Calculated properties

Crystal; Symmetry; Case; Method; Remark; Result
hexagonal BN; -; holes in the valence band; HSE06 + spin-orbit coupling; -; "Seebeck coefficient α for a doping density of 1e+18/cm³ at 600 K 765 μV K⁻¹; Seebeck coefficient α for a doping density of 1e+19/cm³ at 600 K 566 μV K⁻¹; Seebeck coefficient α for a doping density of 1e+20/cm³ at 600 K 368 μV K⁻¹; Seebeck coefficient α for a doping density of 1e+21/cm³ at 600 K 170 μV K⁻¹"
Ba1 Nb2 O11 V2; R-3m; electrons in the conduction band; HSE06 + spin-orbit coupling; -; "Seebeck coefficient α for a doping density of 1e+18/cm³ at 600 K -659 μV K⁻¹; Seebeck coefficient α for a doping density of 1e+19/cm³ at 600 K -462 μV K⁻¹; Seebeck coefficient α for a doping density of 1e+20/cm³ at 600 K -275 μV K⁻¹; Seebeck coefficient α for a doping density of 1e+21/cm³ at 600 K -129 μV K⁻¹"
Ba1 Mg1 S2; Pmmn; holes in the valence band; r2SCAN + spin-orbit coupling; -; "Seebeck coefficient α for a doping density of 1e+18/cm³ at 600 K 691 μV K⁻¹; Seebeck coefficient α for a doping density of 1e+19/cm³ at 600 K 494 μV K⁻¹; Seebeck coefficient α for a doping density of 1e+20/cm³ at 600 K 313 μV K⁻¹; Seebeck coefficient α for a doping density of 1e+21/cm³ at 600 K 174 μV K⁻¹"
As7 Bi1 Ga8; F-43m; holes in the valence band; r2SCAN + spin-orbit coupling; The undoped crystal's own electrons and holes change the coefficient by 10 μV/K or more up to 10¹⁹ per cm³ at 300 K, up to 10¹⁹ at 600 K and up to 10²⁰ at 900 K, and the second set's often at heavier doping and lower temperature too. Those values, of which some even have their sign reversed, hang on the gap, and on giving electrons and holes the same relaxation time. r2SCAN can close a real gap; "Seebeck coefficient α for a doping density of 1e+18/cm³ at 600 K -39 μV K⁻¹; Seebeck coefficient α for a doping density of 1e+19/cm³ at 600 K 136 μV K⁻¹; Seebeck coefficient α for a doping density of 1e+20/cm³ at 600 K 140 μV K⁻¹; Seebeck coefficient α for a doping density of 1e+21/cm³ at 600 K 50 μV K⁻¹"
In2 Te5; I4/m; holes in the valence band; HSE06 + spin-orbit coupling; -; "Seebeck coefficient α for a doping density of 1e+18/cm³ at 600 K 678 μV K⁻¹; Seebeck coefficient α for a doping density of 1e+19/cm³ at 600 K 479 μV K⁻¹; Seebeck coefficient α for a doping density of 1e+20/cm³ at 600 K 283 μV K⁻¹; Seebeck coefficient α for a doping density of 1e+21/cm³ at 600 K 95 μV K⁻¹"
Cl6 Na3 Rh1; P-31c; holes in the valence band; HSE06 + spin-orbit coupling; The holes are so heavy that they may hop rather than move in bands, which the calculation assumes; "Seebeck coefficient α for a doping density of 1e+18/cm³ at 600 K 805 μV K⁻¹; Seebeck coefficient α for a doping density of 1e+19/cm³ at 600 K 606 μV K⁻¹; Seebeck coefficient α for a doping density of 1e+20/cm³ at 600 K 408 μV K⁻¹; Seebeck coefficient α for a doping density of 1e+21/cm³ at 600 K 206 μV K⁻¹"
Ag1 Ba1 La1 S1 Te2; Cmcm; holes in the valence band; r2SCAN + spin-orbit coupling; -; "Seebeck coefficient α for a doping density of 1e+18/cm³ at 600 K 611 μV K⁻¹; Seebeck coefficient α for a doping density of 1e+19/cm³ at 600 K 414 μV K⁻¹; Seebeck coefficient α for a doping density of 1e+20/cm³ at 600 K 224 μV K⁻¹; Seebeck coefficient α for a doping density of 1e+21/cm³ at 600 K 84 μV K⁻¹"
N2 O5 Zr4; I4cm; holes in the valence band; HSE06 + spin-orbit coupling; -; "Seebeck coefficient α for a doping density of 1e+18/cm³ at 600 K 731 μV K⁻¹; Seebeck coefficient α for a doping density of 1e+19/cm³ at 600 K 533 μV K⁻¹; Seebeck coefficient α for a doping density of 1e+20/cm³ at 600 K 335 μV K⁻¹; Seebeck coefficient α for a doping density of 1e+21/cm³ at 600 K 138 μV K⁻¹"
AgBi3S5; C2/m; electrons; r2SCAN + spin-orbit coupling; The undoped crystal's own electrons and holes change the coefficient by 10 μV/K or more up to 10¹⁹ per cm³ at 600 K and up to 10¹⁹ at 900 K, and the second set's often at heavier doping and lower temperature too. Those values hang on the gap, and on giving electrons and holes the same relaxation time. r2SCAN usually makes a gap too narrow; "Seebeck coefficient α for a doping density of 1e+18/cm³ at 600 K -169 μV K⁻¹; Seebeck coefficient α for a doping density of 1e+19/cm³ at 600 K -300 μV K⁻¹; Seebeck coefficient α for a doping density of 1e+20/cm³ at 600 K -148 μV K⁻¹; Seebeck coefficient α for a doping density of 1e+21/cm³ at 600 K -30 μV K⁻¹"
Sc2 Te3; Fddd; holes in the valence band; HSE06 + spin-orbit coupling; -; "Seebeck coefficient α for a doping density of 1e+18/cm³ at 600 K 71 μV K⁻¹; Seebeck coefficient α for a doping density of 1e+19/cm³ at 600 K 224 μV K⁻¹; Seebeck coefficient α for a doping density of 1e+20/cm³ at 600 K 102 μV K⁻¹"
scheelite-type BaWO4; I41/a; holes; r2SCAN + spin-orbit coupling; The holes are so heavy that they may hop rather than move in bands, which the calculation assumes; "Seebeck coefficient α for a doping density of 1e+18/cm³ at 600 K 832 μV K⁻¹; Seebeck coefficient α for a doping density of 1e+19/cm³ at 600 K 634 μV K⁻¹; Seebeck coefficient α for a doping density of 1e+20/cm³ at 600 K 436 μV K⁻¹; Seebeck coefficient α for a doping density of 1e+21/cm³ at 600 K 240 μV K⁻¹"
full-Heusler Fe2NbAl; -; electrons in the conduction band; r2SCAN + spin-orbit coupling; The undoped crystal's own electrons and holes change the coefficient by 10 μV/K or more up to 10¹⁹ per cm³ at 600 K and up to 10²⁰ at 900 K, and the second set's often at heavier doping and lower temperature too. Those values, of which some even have their sign reversed, hang on the gap, and on giving electrons and holes the same relaxation time; "Seebeck coefficient α for a doping density of 1e+18/cm³ at 600 K -266 μV K⁻¹; Seebeck coefficient α for a doping density of 1e+19/cm³ at 600 K -547 μV K⁻¹; Seebeck coefficient α for a doping density of 1e+20/cm³ at 600 K -371 μV K⁻¹; Seebeck coefficient α for a doping density of 1e+21/cm³ at 600 K -208 μV K⁻¹"
F2 H1 Li1; R-3m; holes in the valence band; r2SCAN + spin-orbit coupling; The holes are so heavy that they may hop rather than move in bands, which the calculation assumes; "Seebeck coefficient α for a doping density of 1e+18/cm³ at 600 K 904 μV K⁻¹; Seebeck coefficient α for a doping density of 1e+19/cm³ at 600 K 706 μV K⁻¹; Seebeck coefficient α for a doping density of 1e+20/cm³ at 600 K 507 μV K⁻¹; Seebeck coefficient α for a doping density of 1e+21/cm³ at 600 K 311 μV K⁻¹"
Li1 O4 P1 Rb2; Cmc21; electrons in the conduction band; r2SCAN + spin-orbit coupling; -; "Seebeck coefficient α for a doping density of 1e+18/cm³ at 600 K -485 μV K⁻¹; Seebeck coefficient α for a doping density of 1e+19/cm³ at 600 K -290 μV K⁻¹; Seebeck coefficient α for a doping density of 1e+20/cm³ at 600 K -118 μV K⁻¹"
Ba2 In1 Se5 Y1; Cmc21; holes in the valence band; r2SCAN + spin-orbit coupling; -; "Seebeck coefficient α for a doping density of 1e+18/cm³ at 600 K 608 μV K⁻¹; Seebeck coefficient α for a doping density of 1e+19/cm³ at 600 K 411 μV K⁻¹; Seebeck coefficient α for a doping density of 1e+20/cm³ at 600 K 226 μV K⁻¹; Seebeck coefficient α for a doping density of 1e+21/cm³ at 600 K 81 μV K⁻¹"
Ga2 Te5; Cc; electrons in the conduction band; HSE06 + spin-orbit coupling; -; "Seebeck coefficient α for a doping density of 1e+18/cm³ at 600 K -612 μV K⁻¹; Seebeck coefficient α for a doping density of 1e+19/cm³ at 600 K -414 μV K⁻¹; Seebeck coefficient α for a doping density of 1e+20/cm³ at 600 K -216 μV K⁻¹; Seebeck coefficient α for a doping density of 1e+21/cm³ at 600 K -39 μV K⁻¹"
C1 Si1; P3m1; holes in the valence band; r2SCAN + spin-orbit coupling; -; "Seebeck coefficient α for a doping density of 1e+18/cm³ at 600 K 686 μV K⁻¹; Seebeck coefficient α for a doping density of 1e+19/cm³ at 600 K 488 μV K⁻¹; Seebeck coefficient α for a doping density of 1e+21/cm³ at 600 K 121 μV K⁻¹"
Bi3 O6 Sc1; P21/c; electrons in the conduction band; HSE06 + spin-orbit coupling; -; "Seebeck coefficient α for a doping density of 1e+18/cm³ at 600 K -553 μV K⁻¹; Seebeck coefficient α for a doping density of 1e+19/cm³ at 600 K -358 μV K⁻¹; Seebeck coefficient α for a doping density of 1e+20/cm³ at 600 K -188 μV K⁻¹; Seebeck coefficient α for a doping density of 1e+21/cm³ at 600 K -115 μV K⁻¹"
CdSe; Fm-3m; holes; r2SCAN + spin-orbit coupling; The undoped crystal's own electrons and holes change the coefficient by 10 μV/K or more up to 10²⁰ per cm³ at 300 K, up to 10²¹ at 600 K and up to 10²¹ at 900 K, and the second set's often at heavier doping and lower temperature too. Those values hang on the overlap, and on giving electrons and holes the same relaxation time. r2SCAN can close a real gap. HSE06 gives these bands a gap of 0.27 eV; "Seebeck coefficient α for a doping density of 1e+18/cm³ at 600 K 23 μV K⁻¹; Seebeck coefficient α for a doping density of 1e+19/cm³ at 600 K 33 μV K⁻¹; Seebeck coefficient α for a doping density of 1e+20/cm³ at 600 K 116 μV K⁻¹; Seebeck coefficient α for a doping density of 1e+21/cm³ at 600 K 176 μV K⁻¹"
Ba1 O2; Cmce; electrons in the conduction band; HSE06 + spin-orbit coupling; -; "Seebeck coefficient α for a doping density of 1e+18/cm³ at 600 K -739 μV K⁻¹; Seebeck coefficient α for a doping density of 1e+19/cm³ at 600 K -541 μV K⁻¹; Seebeck coefficient α for a doping density of 1e+20/cm³ at 600 K -344 μV K⁻¹; Seebeck coefficient α for a doping density of 1e+21/cm³ at 600 K -159 μV K⁻¹"
Cd1 S1 Se1 Zn1; P3m1; holes in the valence band; r2SCAN + spin-orbit coupling; -; "Seebeck coefficient α for a doping density of 1e+18/cm³ at 600 K 616 μV K⁻¹; Seebeck coefficient α for a doping density of 1e+19/cm³ at 600 K 420 μV K⁻¹; Seebeck coefficient α for a doping density of 1e+20/cm³ at 600 K 238 μV K⁻¹; Seebeck coefficient α for a doping density of 1e+21/cm³ at 600 K 103 μV K⁻¹"
NaGaH3BP2O10; C2/c; holes; HSE06 + spin-orbit coupling; The holes are so heavy that they may hop rather than move in bands, which the calculation assumes; "Seebeck coefficient α for a doping density of 1e+18/cm³ at 600 K 850 μV K⁻¹; Seebeck coefficient α for a doping density of 1e+19/cm³ at 600 K 652 μV K⁻¹; Seebeck coefficient α for a doping density of 1e+20/cm³ at 600 K 454 μV K⁻¹; Seebeck coefficient α for a doping density of 1e+21/cm³ at 600 K 257 μV K⁻¹"
Cs2PtI6; Fm-3m; electrons; HSE06 + spin-orbit coupling; -; "Seebeck coefficient α for a doping density of 1e+18/cm³ at 600 K -552 μV K⁻¹; Seebeck coefficient α for a doping density of 1e+19/cm³ at 600 K -355 μV K⁻¹; Seebeck coefficient α for a doping density of 1e+20/cm³ at 600 K -171 μV K⁻¹; Seebeck coefficient α for a doping density of 1e+21/cm³ at 600 K -44 μV K⁻¹"
β-SnB4O7; -; electrons in the conduction band; HSE06 + spin-orbit coupling; -; "Seebeck coefficient α for a doping density of 1e+18/cm³ at 600 K -531 μV K⁻¹; Seebeck coefficient α for a doping density of 1e+19/cm³ at 600 K -335 μV K⁻¹; Seebeck coefficient α for a doping density of 1e+20/cm³ at 600 K -155 μV K⁻¹; Seebeck coefficient α for a doping density of 1e+21/cm³ at 600 K -33 μV K⁻¹"
Sb2Te2Se; R3m; electrons; r2SCAN + spin-orbit coupling; The undoped crystal's own electrons and holes change the coefficient by 10 μV/K or more up to 10¹⁸ per cm³ at 300 K, up to 10¹⁹ at 600 K and up to 10²⁰ at 900 K, and the second set's often at heavier doping and lower temperature too. Those values, of which some even have their sign reversed, hang on the gap, and on giving electrons and holes the same relaxation time. r2SCAN usually makes a gap too narrow. HSE06 gives these bands a gap of 0.28 eV; "Seebeck coefficient α for a doping density of 1e+19/cm³ at 600 K -212 μV K⁻¹; Seebeck coefficient α for a doping density of 1e+20/cm³ at 600 K -148 μV K⁻¹; Seebeck coefficient α for a doping density of 1e+21/cm³ at 600 K -87 μV K⁻¹"
Co1 Ta1 Te2; P3m1; holes in the valence band; HSE06 + spin-orbit coupling; -; "Seebeck coefficient α for a doping density of 1e+18/cm³ at 600 K 555 μV K⁻¹; Seebeck coefficient α for a doping density of 1e+19/cm³ at 600 K 414 μV K⁻¹; Seebeck coefficient α for a doping density of 1e+20/cm³ at 600 K 224 μV K⁻¹; Seebeck coefficient α for a doping density of 1e+21/cm³ at 600 K 62 μV K⁻¹"
As1 Au1 Si1; C2; electrons in the conduction band; HSE06 + spin-orbit coupling; -; "Seebeck coefficient α for a doping density of 1e+18/cm³ at 600 K -610 μV K⁻¹; Seebeck coefficient α for a doping density of 1e+19/cm³ at 600 K -415 μV K⁻¹; Seebeck coefficient α for a doping density of 1e+20/cm³ at 600 K -230 μV K⁻¹; Seebeck coefficient α for a doping density of 1e+21/cm³ at 600 K -84 μV K⁻¹"
S5 Sn1 Sr4; I4; electrons in the conduction band; r2SCAN + spin-orbit coupling; -; "Seebeck coefficient α for a doping density of 1e+18/cm³ at 600 K -609 μV K⁻¹; Seebeck coefficient α for a doping density of 1e+19/cm³ at 600 K -412 μV K⁻¹; Seebeck coefficient α for a doping density of 1e+20/cm³ at 600 K -227 μV K⁻¹; Seebeck coefficient α for a doping density of 1e+21/cm³ at 600 K -102 μV K⁻¹"
CaLaBiTe; R3m; holes; HSE06 + spin-orbit coupling; -; "Seebeck coefficient α for a doping density of 1e+18/cm³ at 600 K -84 μV K⁻¹; Seebeck coefficient α for a doping density of 1e+19/cm³ at 600 K 70 μV K⁻¹; Seebeck coefficient α for a doping density of 1e+20/cm³ at 600 K 128 μV K⁻¹"
Ag2BeSiSe4; I-4; electrons; HSE06 + spin-orbit coupling; -; "Seebeck coefficient α for a doping density of 1e+18/cm³ at 600 K -363 μV K⁻¹; Seebeck coefficient α for a doping density of 1e+19/cm³ at 600 K -178 μV K⁻¹; Seebeck coefficient α for a doping density of 1e+20/cm³ at 600 K -61 μV K⁻¹"
SrSnSiO5; C2/c; holes; r2SCAN + spin-orbit coupling; -; "Seebeck coefficient α for a doping density of 1e+18/cm³ at 600 K 750 μV K⁻¹; Seebeck coefficient α for a doping density of 1e+19/cm³ at 600 K 552 μV K⁻¹; Seebeck coefficient α for a doping density of 1e+20/cm³ at 600 K 353 μV K⁻¹; Seebeck coefficient α for a doping density of 1e+21/cm³ at 600 K 154 μV K⁻¹"
Ba2 H4 Pd1; Pnma; holes in the valence band; r2SCAN + spin-orbit coupling; -; "Seebeck coefficient α for a doping density of 1e+18/cm³ at 600 K 738 μV K⁻¹; Seebeck coefficient α for a doping density of 1e+19/cm³ at 600 K 540 μV K⁻¹; Seebeck coefficient α for a doping density of 1e+20/cm³ at 600 K 343 μV K⁻¹; Seebeck coefficient α for a doping density of 1e+21/cm³ at 600 K 156 μV K⁻¹"